Computed values

Calculations on Co3AlSi5 (No. 15) with PET-OMat-S (machine-learned potential) yield a cell volume V (Z = 4) of 478.2 Å³ and a volume per atom of 13.28 Å³.
Calculations on Cs2NaSbF6 (No. 166) with r²SCAN yield a cell volume V (hexagonal axes) of 1177 Å³ and a number of atoms in the cell of 60.
Calculations on SrPbSSe (P4/mmm) with GGA-PBEsol yield a cell volume V of 110.8 Å³ and a number of formula units Z of 1.
Calculations on TiIr2Ga (No. 139) with SOGGA yield a cell volume V of 112.2 Å³ and a number of formula units Z of 2.
With r²SCAN+rVV10, we obtain for SbSBr (No. 62) a cell volume V (12 atoms) of 321.5 Å³.
With GGA-PBEsol, we obtain for KOCN (No. 38) a cell volume V of 154.8 Å³ and a number of formula units Z of 2.
With GGA-PBEsol, we obtain for Al3In (No. 221) a cell volume V of 74.25 Å³ and a number of formula units Z of 1.
Calculations on CdSnTeO6 (No. 149) with MS0 yield a cell volume V of 118.1 Å³ and a number of atoms in the cell of 9.
Calculations on Mg2HgSTe2 (No. 44) with GGA-PBEsol yield a cell volume V of 360.7 Å³, a number of formula units Z of 2 and a volume per atom of 30.06 Å³.
Calculations on Li3Al2 (No. 166) with r²SCAN yield a cell volume V (hexagonal axes, 15 atoms) of 242.7 Å³ and a volume per atom of 16.18 Å³.
Calculations on CuSn3O4 (No. 38) with DFT-LDA yield a cell volume V (Z = 2) of 262.9 Å³ and a volume per atom of 16.43 Å³.
Calculations on CsGaGeBrCl5 (No. 1) with DFT-LDA yield a cell volume V of 271.3 Å³, a number of atoms in the cell of 9 and a volume per atom of 30.14 Å³.
Calculations on TiMo4AlC2 (No. 187) with r²SCAN yield a cell volume V (Z = 1) of 107.9 Å³.
Calculations on Ti3Mo2Cu5 (No. 156) with EAM (force field) yield a cell volume V (10 atoms) of 151.3 Å³ and a volume per atom of 15.13 Å³.
Calculations on KLaTi2O6 (No. 121) with MACE-MPA-0 (machine-learned potential) yield a cell volume V (Z = 2) of 241.9 Å³.
Calculations on Rb3TaS2Se2 (No. 42) with r²SCAN yield a cell volume V (32 atoms) of 1114 Å³.
Calculations on ScZrGe4 (Amm2) with r²SCAN yield a cell volume V (Z = 2) of 219.7 Å³.
Calculations on ZrGa2 (No. 191) with BEEF-vdW yield a cell volume V (3 atoms) of 54.35 Å³.
Calculations on Y2SbO2 (No. 139) with GGA-PBEsol yield a cell volume V (10 atoms) of 190.6 Å³ and a volume per atom of 19.06 Å³.
With r²SCAN+rVV10, we obtain for ZnBrCl (No. 25) a cell volume V (Z = 1) of 77.94 Å³ and a volume per atom of 25.98 Å³.
With r²SCAN, we obtain for HgZn3S4 (No. 156) a cell volume V of 168.2 Å³ and a number of formula units Z of 1.
Calculations on CaCd5O6 (C2/m) with r²SCAN yield a cell volume V (Z = 2) of 315.1 Å³.
With r²SCAN+D4, we obtain for Ba3Ca4O7 (No. 71) a cell volume V of 478.1 Å³ and a number of atoms in the cell of 28.
With SevenNet-l3i5 (machine-learned potential), we obtain for Al3N2Sb (No. 156) (remark: doubtful: it relaxed to a cell whose proportions differ from the given one's by over 8%) a cell volume V of 180.8 Å³ and a number of atoms in the cell of 12.
Calculations on ilmenite-type MnSnO3 (No. 148) with GGA-PBEsol yield a cell volume V (hexagonal axes) of 358.3 Å³, a number of formula units Z of 6 and a volume per atom of 11.94 Å³.
With GGA-PBEsol, we obtain for SrCaZnAs2 (Cmc21) a cell volume V of 485.8 Å³ and a number of atoms in the cell of 20.
With GGA-PBEsol, we obtain for ReSTe (No. 216) a cell volume V (Z = 16) of 1009 Å³.
With HSE, we obtain for NbW3Co4Ge4 (No. 6) a cell volume V of 158.4 Å³ and a number of formula units Z of 1.
Calculations on CaBeGe (No. 129) with r²SCAN yield a cell volume V of 111.7 Å³, a number of atoms in the cell of 6 and a volume per atom of 18.62 Å³.
Calculations on Y2Hf2O5Se2 (I4/mmm) with r²SCAN yield a cell volume V of 378.8 Å³, a number of formula units Z of 2 and a volume per atom of 17.22 Å³.
Calculations on Ca2EuIrO6 (No. 148) with r²SCAN yield a cell volume V (hexagonal axes, Z = 3) of 403.2 Å³.
With GGA-PBEsol, we obtain for MgCdTe2 (P3m1) a cell volume V (4 atoms) of 135.3 Å³.